Computed values

tetragonal TaMo8Fe (310) in P4/m, #83 was studied in DFT-r2SCAN, where its surface energy γ equals 2.95 J/m2.
Within r²SCAN+U, triclinic KLiNp2Br8 in P-1, #2 is found to have a Np atomic magnetic moment μ(Np) of 3.76 Bohr magnetons.
Within DFT-r2SCAN, tetragonal Sr2In5Ga3 in P-4m2, #115 is found to have a crystallographic density Dx of 6.12 g/cc.
Within EAM (force field), cubic TiMo2Cu in F-43m, #216 is found to have a Hill-averaged shear modulus GH of 68.99 GPa, an E_VRH of 179.4 GPa, a C11 of 217.1 GPa, a C12 of 116.2 GPa, a C44 of 85.12 GPa and an isotropic Poisson ratio (VRH) of 0.300.
Within r²SCAN+rVV10, monoclinic Ag3CuCl8 in C2/m, #12 is found to have a density of states effective mass of holes of 6.0 m0, a valence band effective density of states Nv at 300 K of 3.6e+20 per cm³ and a spacing between the uppermost valence band and the next one of like spin of 0.03 eV.
BeSnP2 in I-42d was studied in r²SCAN + spin-orbit coupling, where its S (undoped, 600 K) equals -59 μV/K and its S (undoped, 900 K) equals -4 μV/K.
Sc2WRh5B2 in P4/mbm was studied in DFT-r2SCAN, where its resistivity–mean free path product along the worst axis equals 33.0 ×10⁻¹⁶ Ω m².
The (1-20) surface of Cd2ZnAlSi2As5Se in P1 was studied in DFT-r2SCAN, where its surface energy γ equals 0.56 J/m2.
In the lab, BaMnSnSe4 (Fdd2) shows a density of 4.887 g/cm³ (orthorhombic, calculated from X-ray cell). orthorhombic BaMnSnSe4 in Fdd2, #43 was studied in r²SCAN+rVV10, where its G equals 15.0 GPa, its Young modulus equals 39.0 GPa, its Poisson's ratio (μ) equals 0.30, its crystallographic density Dx equals 4.88 g/cc, its B equals 31.9 GPa and its universal anisotropy factor AU equals 0.29.
The (101) surface of AgCuInGaTe4 in I-4 (ending in Cu over Te, from the bulk band edges) was studied in DFT-HSE06, where its surface ionization energy equals 5.28 eV.
trigonal AsP in P-3m1, #164 was studied in r²SCAN+D4, where its density of states N(E) averaged over approximately EF ± 0.2 eV equals 0.074 states/eV per atom.
orthorhombic CdGaON in Pca21, #29 was studied in DFT-r2SCAN, where its highest infrared-active longitudinal optical mode frequency equals 704 1/cm.
Within DFT-PBEsol, monoclinic BaCoS2O8 in C2/m, #12 is found to have a magnetic moment per atom of 0.25 μB per atom.
Within DFT-r2SCAN, tetragonal Sr2Ag4Ga3Al in P-4m2, #115 is found to have a resistivity–mean free path product along the worst axis of 32.8 ×10⁻¹⁶ Ω m².
K4Pd3S2 in P-3m1 was studied in DFT-r2SCAN, where its crystallographic density Dx equals 4.01 g/cc, its decomposition energy (negative if stable) equals 150 meV/atom and its crystal binding energy relative to isolated atoms equals 3.09 eV/atom.
orthorhombic GeSi3 in Pmmn, #59 (-1.5% equibiaxial strain in (001)) was studied in Tersoff (force field), where its average volume per atom equals 20.3 Å^3/atom.